PBEsol+DMFT run on Ti2Mn2Co2AlGe (space group P-4m2), on the lattice of Ti2Mn2Ir2AlGe finished: Sommerfeld constant = 63.232 mJ/(mol K²)
PBEsol+DMFT run on Co7Fe (space group Imm2) finished: Sommerfeld constant = 99.12 mJ/(mol K²)